Simulation summary

Calculations on monoclinic LiBiSi2O6 [C2/c, No. 15] with an independent-particle absorption spectrum (r²SCAN, shifted to HSE06's gap) yield a theoretical absorption onset relative to the band gap of 0.03 eV, an optical anisotropy Δn (589 nm) of 0.085 and a real part of the complex refractive index at 589 nm of 1.86.